## CaMnIrGe2 (space group I-4m2, no. 119)
PBEsol results
lattice constant a: 4.014 Å
lattice constant c: 10.70 Å
density: 8.335 g/cm³
mean distance to the nearest neighbour: 2.578 Å